{"formula": "La2Au3InAl4", "sg": "P-4m2", "xc": "DFT-r2SCAN", "colour CIELAB (L*)": 77, "colour CIELAB (a*)": -3, "colour CIELAB (b*)": 1, "colour CIELAB (C*)": 3}
{"formula": "palladium gold telluride (Pd₂AuTe₄)", "sg": "C2/m", "xc": "r²SCAN+rVV10", "mean Bader basin volume (Pd) [Å³]": 18.1, "mean Bader basin volume (Au) [Å³]": 21.2, "mean Bader basin volume (Te) [Å³]": 28.3}
{"formula": "Li₃BrICl", "sg": "Cc", "case": "+1.5% biaxial strain in the (100) plane", "xc": "DFT-r2SCAN", "lattice constant a [Å]": 7.202, "lattice constant b [Å]": 12.70, "lattice constant c [Å]": 7.334, "density [g/cm³]": 2.773, "mean distance to the nearest neighbour [Å]": 2.482, "shortest distance from Li to its first shell of neighbours [Å]": 2.377}
{"formula": "magnesium zinc selenide (MgZnSe₂)", "sg": "Pna2₁", "xc": "r²SCAN+rVV10", "bulk modulus [GPa]": 58}
{"formula": "chalcopyrite CuAlS2", "sg": "I-42d", "xc": "phonons at Γ and the response to a field (r²SCAN+rVV10)", "static permittivity, as AMSET was given it": 7.9, "polar phonon's effective energy [meV]": 54}
{"formula": "Y₆P₃TeSe₂", "sg": "C2/m", "xc": "DFT-r2SCAN", "electrons per atom (filled shells, Y 4d)": 2.1, "electrons per atom (filled shells, P 3p)": 4.0, "band centre from the Fermi level (filled shells, P 3p) [eV]": -3.40, "electrons per atom (filled shells, Te 5s)": 1.6, "band centre from the Fermi level (filled shells, Te 5s) [eV]": -12.60, "electrons per atom (filled shells, Te 5p)": 4.6}
{"formula": "CsC2N2Br", "sg": "R-3m", "xc": "WC", "lowest optical phonon at the zone centre (negative if imaginary) [cm⁻¹]": -42.50}
{"formula": "gold zinc aluminum telluride (AuZn₂AlTe₄)", "sg": "I-42m", "xc": "DFT-HSE06", "lowest optical phonon at the zone centre (negative if imaginary) [cm⁻¹]": 36.68}
{"formula": "calcium rhodium gallium germanide (CaRh₂GaGe)", "sg": "P4/nmm", "xc": "DFT-r2SCAN", "shear modulus [GPa]": 40.0, "Young's modulus [GPa]": 108, "Poisson ratio": 0.36, "density [g/cm³]": 7.25, "hydrostatic bulk modulus [GPa]": 125, "universal anisotropy index": 0.22}
{"formula": "Hg₂P₂O₇·2H₂O", "sg": "P-1", "case": "C_O, site 2i at 0.16 0.76 0.02", "xc": "r²SCAN with HSE06 band edges", "unpaired electrons (charge +2)": 0.00, "unpaired electrons (charge +1)": 1, "unpaired electrons (charge 0)": 0.00, "unpaired electrons (charge -2)": 0.00}
{"formula": "Li₂SnGeBr₆", "sg": "R3", "xc": "DFT-r2SCAN", "lowest optical phonon at the zone centre (negative if imaginary) [cm⁻¹]": 39.57, "long-wavelength refractive index (mean over directions)": 1.958}
{"formula": "BAs(111)A/K₃P(0001) stack, lattice match 4", "xc": "r²SCAN+rVV10", "work of separation [J/m²]": 0.672, "shortest distance across [Å]": 3.33, "interface dipole [eV]": 2.90}
{"formula": "CsNaGe₂H₆", "sg": "Pm", "xc": "PET-OMat-S (machine-learned potential)", "lowest optical phonon at the zone centre (negative if imaginary) [cm⁻¹]": -72.43}
{"formula": "nickel cobalt ruthenium silicide (Ni₂Co₃RuSi₄)", "sg": "Pmm2", "xc": "OFR2", "density of states within about 0.4 eV of the Fermi level [states/eV per atom]": 0.586}
{"formula": "filled skutterudite BaPt₄Ge₁₂", "xc": "DFT-r2SCAN", "shear modulus [GPa]": 18.1, "Young's modulus [GPa]": 51.4, "Poisson ratio": 0.42, "density [g/cm³]": 8.97, "hydrostatic bulk modulus [GPa]": 109, "universal anisotropy index": 2.5}
{"formula": "In2Ga2Ge", "sg": "P4/mbm", "xc": "DFT-r2SCAN", "width of hyperbolic range [eV]": 0.00, "mean interband ε2 from 800 to 2500 nm": 103}
{"formula": "chlorothiazide (C₇H₆ClN₃O₄S₂)", "sg": "P1", "case": "+1.5% biaxial strain in the (001) plane", "xc": "HSE06+D3", "longest distance from O to its first shell of neighbours [Å]": 1.427}
{"formula": "Sc₆GeS₄", "sg": "Cmcm", "xc": "DFT-r2SCAN", "width of hyperbolic range [eV]": 0.00, "mean interband ε2 from 800 to 2500 nm": 33}
{"formula": "Cd₈Te₇S", "sg": "P-42m", "xc": "r²SCAN+rVV10", "volume [Å³/atom]": 33.3}
{"formula": "MgCd4Te5", "sg": "R3m", "xc": "r²SCAN with spin–orbit coupling", "valence spin splitting [meV]": 0.00, "conduction spin splitting [meV]": 0.00, "conduction spin splitting coefficient α [eV Å]": 0.11}
{"formula": "Li₈GeO₃N₂", "sg": "I-4m2", "xc": "DFT-r2SCAN", "magnetic moment [μB/atom]": 0.00}
{"formula": "Ir-Cu-Al compound Ir₂CuAl₄", "sg": "R-3m", "case": "V_Ir⁰, Ir-rich", "xc": "DFT-r2SCAN", "unrelaxed formation energy [eV]": 3.23, "change of net moment [μB]": 0.0}
{"formula": "Pt-Mn-Al compound Pt₂MnAl", "sg": "P4/mmm", "xc": "DFT-r2SCAN", "volume [Å³/atom]": 14.5}
{"formula": "Ge₃F₈", "sg": "P2₁/c", "case": "free carriers (electrons)", "xc": "HSE06 with spin–orbit coupling", "Seebeck coefficient at 600 K (doping 1e+18 per cm³) [μV/K]": -691, "Seebeck coefficient at 600 K (doping 1e+19 per cm³) [μV/K]": -493, "Seebeck coefficient at 600 K (doping 1e+20 per cm³) [μV/K]": -297, "Seebeck coefficient at 600 K (doping 1e+21 per cm³) [μV/K]": -113}
{"formula": "Cd₃ZnSe₃Te", "sg": "Pm", "xc": "DFT-PBEsol", "lowest optical phonon at the zone centre (negative if imaginary) [cm⁻¹]": 33.47}
{"formula": "In3Ga3P2As4", "sg": "P3m1", "xc": "DFT-PBEsol", "formation energy [eV/atom]": -0.23}
{"formula": "Cd2Zn4Se3S3", "sg": "P1", "xc": "Stillinger-Weber (force field)", "lowest optical phonon at the zone centre (negative if imaginary) [cm⁻¹]": 86.94}
{"formula": "LiSbTe₂", "sg": "R-3m", "xc": "DFT-PBEsol", "electron effective mass [m_e]": 0.15}
{"formula": "In₄Ga₂P₅As", "sg": "P3m1", "case": "+4.5% uniaxial strain along [1-100], other dimensions held", "xc": "evGW0@r²SCAN", "calculated band gap [eV]": 0.64}
{"formula": "barium gold silicide (BaAuSi)", "sg": "P-6m2", "xc": "DFT-r2SCAN", "magnetic moment [μB/atom]": 0.00}
{"formula": "yttrium fluoride (YF₃)", "sg": "P6₃/m", "case": "valence-band holes", "xc": "r²SCAN with spin–orbit coupling", "Seebeck coefficient at 600 K (doping 1e+18 per cm³) [μV/K]": 811, "Seebeck coefficient at 600 K (doping 1e+19 per cm³) [μV/K]": 613, "Seebeck coefficient at 600 K (doping 1e+20 per cm³) [μV/K]": 415, "Seebeck coefficient at 600 K (doping 1e+21 per cm³) [μV/K]": 224}
{"formula": "rhodium bismuth selenide (RhBiSe)", "sg": "P2₁3", "case": "at 10 GPa", "xc": "DFT-HSE06", "remark": "without LO-TO splitting", "highest zone-center phonon [cm-1]": 269}